According to r2SCAN meta-GGA, TiFeRhPt in I-4m2, No. 119 has a ΔE_hull of 32 meV atom⁻¹, a cohesive energy (E_coh) of 5.78 eV per atom, a N(E_F) of 0.66 per eV per atom, a Sommerfeld constant without mass enhancement of 6.24 mJ/(mol K²), a crystallographic density D_x of 11.76 g/cm³ and a formation energy per atom including spin-orbit coupling of -0.656 eV per atom.
According to r2SCAN meta-GGA, TiNbSb in Pnma, No. 62 has a ΔE_hull of 69 meV atom⁻¹, a cohesive energy (E_coh) of 4.96 eV per atom, a N(E_F) of 0.54 per eV per atom, a Sommerfeld constant without mass enhancement of 3.81 mJ/(mol K²), a crystallographic density D_x of 7.55 g/cm³ and a formation energy per atom including spin-orbit coupling of -0.410 eV per atom.